Computed values

compound, space group, functional, result
V6P2N, C2/m, r2SCAN meta-GGA, unscreened Drude plasma energy 3.38 eV; minimum unscreened ħω_p over polarizations 3.02 eV; ħω of the lowest plasmon 21.16 eV; localized surface plasmon resonance quality factor −ε_1/ε_2 at 633 nm 0.04; percentage of solar radiation absorbed by an opaque slab 39 %; visible light transmittance of a 10 nm film 19 %
LaYSb, P4/nmm, r2SCAN+rVV10, unscreened Drude plasma energy 2.57 eV; minimum unscreened ħω_p over polarizations 1.50 eV; ħω of the lowest plasmon 13.41 eV; percentage of solar radiation absorbed by an opaque slab 57 %; visible light transmittance of a 10 nm film 40 %; width of the hyperbolic frequency range 0.00 eV
Mg4PdCu2, R-3m, r2SCAN meta-GGA, unscreened Drude plasma energy 6.27 eV; minimum unscreened ħω_p over polarizations 5.61 eV; ħω of the lowest plasmon 11.34 eV; localized surface plasmon resonance quality factor −ε_1/ε_2 at 633 nm 1.5; percentage of solar radiation absorbed by an opaque slab 24 %; visible light transmittance of a 10 nm film 34 %
Zr2MnFe, P4/mmm, r2SCAN meta-GGA, unscreened Drude plasma energy 5.35 eV; minimum unscreened ħω_p over polarizations 5.11 eV; ħω of the lowest plasmon 16.72 eV; percentage of solar radiation absorbed by an opaque slab 43 %; visible light transmittance of a 10 nm film 30 %; width of the hyperbolic frequency range 0.00 eV
ErCuSn, P63/mmc, r2SCAN meta-GGA, unscreened Drude plasma energy 3.38 eV; minimum unscreened ħω_p over polarizations 2.36 eV; ħω of the lowest plasmon 14.11 eV; localized surface plasmon resonance quality factor −ε_1/ε_2 at 633 nm 0.35; percentage of solar radiation absorbed by an opaque slab 46 %; visible light transmittance of a 10 nm film 37 %
Zr6MoZn, I4/mmm, r2SCAN meta-GGA, unscreened Drude plasma energy 3.51 eV; minimum unscreened ħω_p over polarizations 2.91 eV; ħω of the lowest plasmon 15.95 eV; localized surface plasmon resonance quality factor −ε_1/ε_2 at 633 nm 0.24; percentage of solar radiation absorbed by an opaque slab 36 %; visible light transmittance of a 10 nm film 20 %
Mg2NiAu, P4/mmm, r2SCAN meta-GGA, unscreened Drude plasma energy 6.99 eV; ħω of the lowest plasmon 10.19 eV; localized surface plasmon resonance quality factor −ε_1/ε_2 at 633 nm 0.22; percentage of solar radiation absorbed by an opaque slab 29 %; visible light transmittance of a 10 nm film 20 %; width of the hyperbolic frequency range 0.00 eV
HfNb2Au, P4mm, r2SCAN meta-GGA, unscreened Drude plasma energy 4.57 eV; minimum unscreened ħω_p over polarizations 4.33 eV; ħω of the lowest plasmon 13.76 eV; localized surface plasmon resonance quality factor −ε_1/ε_2 at 633 nm 0.25; percentage of solar radiation absorbed by an opaque slab 37 %; visible light transmittance of a 10 nm film 22 %
Ir2Ga5, C2/c, r2SCAN meta-GGA, unscreened Drude plasma energy 2.95 eV; minimum unscreened ħω_p over polarizations 2.05 eV; ħω of the lowest plasmon 17.01 eV; percentage of solar radiation absorbed by an opaque slab 49 %; visible light transmittance of a 10 nm film 22 %; width of the hyperbolic frequency range 0.06 eV
Cu2InTe3, Imm2, r2SCAN+rVV10, unscreened Drude plasma energy 3.31 eV; minimum unscreened ħω_p over polarizations 2.98 eV; ħω of the lowest plasmon 1.41 eV; width of the transparency window above the plasmon 0.00 eV; percentage of solar radiation absorbed by an opaque slab 65 %; visible light transmittance of a 10 nm film 55 %
YInGe2, P4/mmm, r2SCAN meta-GGA, unscreened Drude plasma energy 7.84 eV; minimum unscreened ħω_p over polarizations 7.27 eV; ħω of the lowest plasmon 14.48 eV; localized surface plasmon resonance quality factor −ε_1/ε_2 at 633 nm 1.0; percentage of solar radiation absorbed by an opaque slab 24 %; visible light transmittance of a 10 nm film 23 %
HfPd9Zn2, P4/mmm, r2SCAN meta-GGA, unscreened Drude plasma energy 4.38 eV; minimum unscreened ħω_p over polarizations 3.35 eV; percentage of solar radiation absorbed by an opaque slab 39 %; visible light transmittance of a 10 nm film 13 %; width of the hyperbolic frequency range 0.00 eV; mean imaginary part of the interband dielectric function from 800 to 2500 nm 33